Computed values

Calculations on WMoTeSe3 in P-6m2 (at 600 K) with r2SCAN+rVV10 yield a median heat-carrier MFP of 56 nm, a v_median of heat-carrying phonons of 2.5 km/s and a median lifetime of the phonons responsible for heat conduction of 21 ps. Calculations on Ga1 La1 Pt2 Sc1 in I-4m2 with DFT-r2SCAN yield a mean atomic volume of 21.0 Å³ per atom. With r2SCAN with spin–orbit coupling, we obtain for Co4 Hf1 Mn1 in F-43m a hafnium orbital moment m_orb for S ∥ a of -0.025 μB, a manganese orbital moment m_orb for S ∥ a of 0.009 μB and a cobalt orbital moment m_orb for S ∥ a of 0.090 μB. With DFT-r2SCAN, we obtain for TiVW4 in C2/m a calculated energy gap of 0.00 eV.